YAG (Y3Al5O12) (Ia-3d), La on Al's site, site 16a at 0 0 0 / r2SCAN with HSE06 band edges (remark: further charges may be stable) / zero-phonon energy for electron capture at a centre of charge +1: 5.30 eV / reorganization energy for electron capture by the q = +1 defect: 1.44 eV / average phonon energy ⟨ħω⟩ for electron trapping at a defect of charge +1: 64 meV / Huang–Rhys factor (lower bound) for electron capture in the +1 charge state: 22.6 / classical barrier height Eb for radiationless electron capture at defect charge +1: 2.58 eV / free-to-bound emission peak (radiative electron capture, initial q = +1): 3.86 eV
Ga2TeS4 (I4/m), F on S's site / r2SCAN+rVV10 with HSE06 band edges (remark: further charges may be stable) / E_ZPL (hole capture, initial charge 0): 1.51 eV / mean phonon energy Eph for capture of a hole by the 0 charge state: 22 meV / crossing-point barrier for nonradiative multiphonon hole capture by the center in charge state 0: 0.08 eV